Computed values

PET-OMat-S (machine-learned potential) gives Pb$_{5}$STe$_{4}$ (I4/mmm, tetragonal) a volume of the conventional unit cell of 677.0 Å³ and a number of atoms in the cell of 20.
r2SCAN+U predicts that Co$_{5}$AsO$_{8}$ (C2/m, monoclinic) has a volume of the conventional unit cell of 295.1 Å³, a number of atoms in the cell of 28 and a volume per atom of 10.54 Å³.
r²SCAN predicts that V$_{6}$CoSe$_{2}$ (P$\bar{6}$2m, hexagonal) has a volume of the conventional unit cell of 121.1 Å³, a number of formula units Z of 1 and a volume per atom of 13.46 Å³.
r²SCAN gives α-aluminium hydride a volume of the conventional unit cell (hexagonal axes) of 199.2 Å³, a number of formula units Z of 6 and a volume per atom of 8.300 Å³.
PET-MAD-S 1.6 (machine-learned potential) gives GaAl$_{6}$Sb$_{3}$As$_{4}$ (C2/m, monoclinic) a volume of the conventional unit cell (28 atoms) of 578.2 Å³.
LDA predicts that RuNi (P4/mmm) has a volume of the conventional unit cell of 23.27 Å³, a number of formula units Z of 1 and a volume per atom of 11.63 Å³.
r²SCAN predicts that Co$_{5}$RuGa$_{6}$ (Cmmm, orthorhombic) has a volume of the conventional unit cell (Z = 2) of 286.8 Å³ and a volume per atom of 11.95 Å³.
LDA predicts that TlAs (Pm$\bar{3}$m, cubic) has a volume of the conventional unit cell of 46.50 Å³, a number of atoms in the cell of 2 and a volume per atom of 23.25 Å³.
MACE-MPA-0 (machine-learned potential) gives IrCu$_{6}$ (C2/m, monoclinic) a volume of the conventional unit cell of 174.2 Å³, a number of formula units Z of 2 and a volume per atom of 12.44 Å³.
revPBE gives B2 TiPt (Pm-3m) a volume of the conventional unit cell (2 atoms) of 32.73 Å³ and a volume per atom of 16.36 Å³.
SevenNet-l3i5 (machine-learned potential) predicts that LaGaF6 (R-3) (remark: doubtful) has a volume of the conventional unit cell (hexagonal axes, Z = 3) of 461.0 Å³.
GGA-PBEsol gives NaFeO2 (Pna21) a volume of the conventional unit cell (Z = 4) of 213.1 Å³.
MACE-MPA-0 (machine-learned potential) predicts that Cd$_{3}$Zn$_{2}$S$_{4}$Se (R3m, rhombohedral) has a volume of the conventional unit cell (hexagonal axes, 30 atoms) of 733.8 Å³ and a volume per atom of 24.46 Å³.
r2SCAN+rVV10 gives Ge(SO$_{4}$)(TeO$_{3}$) (P3, trigonal) a volume of the conventional unit cell (Z = 1) of 129.0 Å³.
SOGGA gives stannite CCdTS a volume of the conventional unit cell of 327.7 Å³ and a number of formula units Z of 2.
GGA-PBEsol predicts that Mg2BiI (P4/mmm) has a volume of the conventional unit cell of 112.5 Å³ and a number of formula units Z of 1.
r²SCAN gives Sc$_{6}$ZnS$_{2}$ (P$\bar{6}$, hexagonal) a volume of the conventional unit cell of 171.2 Å³ and a number of atoms in the cell of 9.
r2SCAN+rVV10 predicts that K2Li3I5 (Immm) has a volume of the conventional unit cell of 693.0 Å³ and a number of formula units Z of 2.
r²SCAN gives Nb$_{3}$Cr$_{3}$Ge$_{2}$ (R32, rhombohedral) a volume of the conventional unit cell (hexagonal axes) of 346.2 Å³ and a number of formula units Z of 3.
PET-OMat-S (machine-learned potential) gives W4Cr3ReSn4 intermetallic (Amm2) a volume of the conventional unit cell of 428.3 Å³, a number of formula units Z of 2 and a volume per atom of 17.85 Å³.
GGA-PBE predicts that LiYGa (P$\bar{6}$2m, hexagonal) has a volume of the conventional unit cell of 193.2 Å³ and a number of formula units Z of 3.
HSE03+SOC predicts that Ta$_{2}$W$_{2}$Cu (C2/m, monoclinic) has a volume of the conventional unit cell (Z = 2) of 162.0 Å³ and a volume per atom of 16.20 Å³.
HSE predicts that Ca$_{2}$Mn$_{3}$O$_{8}$ (C2/m, monoclinic) has a volume of the conventional unit cell (26 atoms) of 296.9 Å³.
vdW-DF-cx predicts that HgGaCl (P3m1) has a volume of the conventional unit cell (Z = 1) of 80.60 Å³.